Compound	Symmetry	Theory	Plasma energy [eV]	Root-mean-square Fermi velocity [×10⁵ m/s]	Resistivity–mean free path product (ρλ) [×10⁻¹⁶ Ω m²]	ħω_p,min [eV]	Largest intraband plasma frequency [eV]	Product of resistivity and electron mean free path along the most favourable axis [×10⁻¹⁶ Ω m²]
calcium zirconium ruthenium oxide CaZrRuO6	P-31c, trigonal	DFT (r2SCAN)	1.05	1.09	52.0	0.80	1.42	29.4